DFT results

[MACE-MPA-0 (machine-learned potential)] Sc4InGeC2 (#187): unit cell volume (8 atoms) = 141.7 Å³
[LDA] BaSrTiSnO6 (Pmm2): unit cell volume (10 atoms) = 126.2 Å³
[MACE-MPA-0 (machine-learned potential)] HfCoSi4 (#38): volume of the unit cell (12 atoms) = 169.2 Å³
[r²SCAN] HfTi3Si8 (Amm2): unit-cell volume = 353.2 Å³, number of formula units Z = 2
[r²SCAN] K3Ba3Bi2Sb (P-62m): unit-cell volume = 380.8 Å³, number of formula units Z = 1, volume per atom = 42.31 Å³
[r2SCAN+rVV10] Ag2CdSnSe2S2 (C2): volume of the conventional unit cell (16 atoms) = 412.2 Å³
[CHGNet 0.3.0 (machine-learned potential)] calcium telluride (#194): unit cell volume = 132.2 Å³, number of formula units Z = 2
[r²SCAN] CdIn2GeN4 (#121): volume of the conventional unit cell = 230.1 Å³, number of formula units Z = 2, volume per atom = 14.38 Å³